First-principles data

We ran DFT (r2SCAN) on tetragonal Rh2TcTi3 (space group P4/mmm) and found that its electrical resistivity due to phonon scattering at 300 K in the direction of highest conductivity (r²SCAN plus any spin-orbit coupling correction) is 21.80 μΩ·cm. We ran DFT (r2SCAN) on Sc2RuSi (space group Fm-3m) (spin-orbit: if heavy) and found that its electrical resistivity due to phonon scattering at 300 K in the direction of highest conductivity (r²SCAN plus any spin-orbit coupling correction) is 32.50 μΩ·cm, its resistivity anisotropy ρ_max/ρ_min (r2SCAN, with any spin-orbit correction) is 1.00, its ρph(77 K) from Ziman's formula (r2SCAN, with any SOC correction) is 6.09 μΩ·cm, its temperature coefficient of the phonon-limited resistivity at 300 K (r2SCAN, with any spin-orbit correction) is 0.354 % per K, its electron momentum relaxation time at 300 K (Drude model) is 9.3 fs and its unscreened plasma frequency ωp from the r²SCAN functional is 4.02 eV.